Simulation summary

r²SCAN + SOC predicts that Tl3VSe4 (I-43m) has a thermopower of the undoped material at 900 K assuming DOS-proportional scattering of 349 μV K⁻¹.
r²SCAN+D4 predicts that the (0001) surface of ThS2 (P63/mmc) has a surface IP of 6.99 eV.